{"formula": "K₄BN₂Cl", "sg": "No. 194", "xc": "DFT-r2SCAN", "unit cell volume (Z = 2) [Å³]": 450.9}
{"formula": "Sr2YReO6", "sg": "P21/c", "xc": "DFT-r2SCAN", "cell volume [Å³]": 277.0, "number of atoms in the cell": 20}